1. tetragonal Al3P2As in I-4m2: PBE+D4 volume of the unit cell 253.3 Å³, number of formula units Z 2
2. rhombohedral Pa2Ru3Si in R-3m: r2SCAN unit cell volume (hexagonal axes) 307.1 Å³, number of atoms in the cell 18